SiC (Imm2), -1.5% biaxial strain in the (001) plane / SCAN0 / computed band gap: 2.0 eV; vs measured: unstrained SiC (4H, P63mc): band gap 3.26 eV (indirect)
HfPd2Si2 (I4/mmm) / PET-OMAD-S (machine-learned potential) (remark: doubtful: the cell is unstable against strain in DFT) / shear modulus (Hill average): 58.16 GPa / Young's modulus (Hill average): 157.1 GPa / elastic constant C11: 211.8 GPa / elastic constant C12: 149.8 GPa / elastic constant C13: 144.3 GPa / elastic constant C33: 292.2 GPa
Pt15HgSi24 (P3m1) / r²SCAN / density: 9.76 g/cm³ / energy above competing phases: 73 meV/atom / cohesive energy: 5.39 eV/atom / states at Fermi level: 0.26 per eV per atom
Mg3Sc4Hf (P4/mmm), (110) slab, slab thickness = 6.8 Å / r²SCAN / mean distance to the nearest neighbour: 3.069 Å / distance between the film's outermost nuclei: 4.561 Å / shortest distance between two atoms: 2.910 Å